{"formula": "ScPd2Cd", "sg": "Fm-3m", "xc": "RPA@r2SCAN", "formation energy from the elements [eV per atom]": -0.75}
{"formula": "Y7Au2Te2", "sg": "Imm2", "xc": "r²SCAN", "ħω_p [eV]": 2.34, "root mean square (RMS) electron velocity on the Fermi surface [×10⁵ m/s]": 3.04, "ρλ [×10⁻¹⁶ Ω m²]": 29.3, "lowest free-carrier plasma energy [eV]": 1.21, "largest principal value of ω_p [eV]": 3.66, "product of bulk resistivity and mean free path (ρ_0λ) along the optimal axis [×10⁻¹⁶ Ω m²]": 12.7}
{"formula": "CsCuS3", "sg": "C2/c", "xc": "r2SCAN+rVV10", "energy above the convex hull [meV per atom]": 52, "E_coh [eV per atom]": 3.43, "density ρ [g/cm3]": 3.96}
{"formula": "Na3CuSnSe4", "sg": "P21/c", "xc": "r2SCAN+rVV10", "⟨q_Bader⟩(Na) [e]": 0.86, "⟨q_Bader⟩(Cu) [e]": 0.36, "⟨q_Bader⟩(Sn) [e]": 1.25, "⟨q_Bader⟩(Se) [e]": -1.05}
{"formula": "Mn2Pt3Zn", "sg": "P4/mmm", "xc": "r²SCAN", "theoretical band gap [eV]": 0.00}
{"formula": "Sc2PbTiO6", "sg": "R3", "case": "+3.6% biaxial strain in the (0001) plane", "xc": "HSE06+BSE", "binding energy of the lowest zero-momentum exciton [eV]": 0.590, "E_opt (first bright exciton) [eV]": 3.245, "refractive index at 589 nm including excitonic effects": 2.478}
{"formula": "K2Sc2HfSe6", "sg": "C2/m", "xc": "r2SCAN+rVV10", "valence-band separation E_v1 − E_v2 [eV]": 0.00}
{"formula": "ZrTiCS", "sg": "P63mc", "xc": "r²SCAN", "real dielectric function ε_1(633 nm)": 1.1, "absorptive part ε_2 of the complex permittivity for 633 nm light": 11}
{"formula": "CsLiMoBr6", "sg": "C2", "xc": "r2SCAN + SOC", "magneto-crystalline anisotropy energy density K_MCA [MJ/m³]": 0.14, "E_MAE [meV per magnetic atom]": 0.27, "magnetic polarization J (spin only) [T]": 0.07}
{"formula": "Zr2(PO4)2(SO4)", "sg": "Pc", "xc": "r²SCAN", "energy above the convex hull [meV per atom]": 0.0, "E_coh [eV per atom]": 5.95, "density ρ [g/cm3]": 3.10}
{"formula": "amorphous Ga9Ge7Te84", "xc": "r2SCAN+rVV10", "remark": "a learned potential made the glass", "harmonic specific heat at 100 K [J/(g K)]": 0.173, "harmonic specific heat at 150 K [J/(g K)]": 0.191, "harmonic specific heat at 200 K [J/(g K)]": 0.199, "harmonic specific heat at 250 K [J/(g K)]": 0.203, "harmonic specific heat at room temperature [J/(g K)]": 0.205, "harmonic specific heat at 400 K [J/(g K)]": 0.207}
{"formula": "Au2Sn3", "sg": "P63/mmc", "xc": "r²SCAN", "density ρ [g/cm3]": 10.24, "energy relative to the most stable decomposition products [meV per atom]": 32, "E_coh [eV per atom]": 3.41, "Fermi-level density of states [per eV per atom]": 0.39}